According to r²SCAN, CaY3Mn4Si4 [P4mm] has a unit cell volume of 235.2 Å³ and a number of formula units Z of 1.

According to PBE+D3(BJ), Al8Te3Se3S2 [Pm] has a unit cell volume of 414.5 Å³, a number of atoms in the cell of 16 and a volume per atom of 25.90 Å³.

At the MACE-MPA-0 (machine-learned potential) level, RhPd3Au5 [Imm2] shows a unit cell volume (18 atoms) of 300.6 Å³.

At the HISS+SOC level, BaPbSO6 [P312] shows a unit cell volume of 127.9 Å³ and a number of formula units Z of 1.

According to PET-OMAD-S (machine-learned potential), rock salt LaS [Fm-3m] has a unit cell volume of 197.6 Å³ and a number of atoms in the cell of 8.

According to PET-OMAD-S (machine-learned potential), Ti3Nb2Al3 [P63/mcm] has a unit cell volume of 272.1 Å³ and a number of formula units Z of 2.

According to r²SCAN, TaV5Ru6 [Cmmm] has a unit cell volume (24 atoms) of 333.6 Å³.

At the SevenNet-0 (machine-learned potential) level, CsYLuF7 [Amm2] shows a unit cell volume (Z = 2) of 354.8 Å³.

At the rev-vdW-DF2 level, MoTiTe4 [P-6m2] shows a unit cell volume (Z = 1) of 156.4 Å³ and a volume per atom of 26.07 Å³.

At the r²SCAN level, W2Pt4Ni3 [C2/m] shows a unit cell volume of 246.4 Å³ and a number of formula units Z of 2.

According to PBEsol, KMnSe2 [I-4m2] has a unit cell volume (8 atoms) of 202.6 Å³.

According to HSE06, CuCdGaSe3 [Cm] has a unit cell volume (Z = 2) of 291.7 Å³ and a volume per atom of 24.31 Å³.

According to r²SCAN, BaAu2O4 [I4_1/a] has a unit cell volume (28 atoms) of 430.4 Å³ and a volume per atom of 15.37 Å³.

At the r²SCAN level, MgRu6Ga5 [Immm] shows a unit cell volume of 329.8 Å³ and a number of formula units Z of 2.

At the LDA level, HfSiGeO6 [P2] shows a unit cell volume of 159.2 Å³ and a number of atoms in the cell of 9.

At the r²SCAN level, ScZrRuIn [P4mm] shows a unit cell volume of 78.22 Å³ and a number of formula units Z of 1.